r2SCAN predicts that monoclinic Ca4Co4GeN2Si (C2/m) has a unit cell volume of 401.2 Å³ and a number of formula units Z of 2.
r2SCAN+rVV10 gives orthorhombic H2O2Se2Zn3 (Fdd2) a unit cell volume (Z = 8) of 1083 Å³.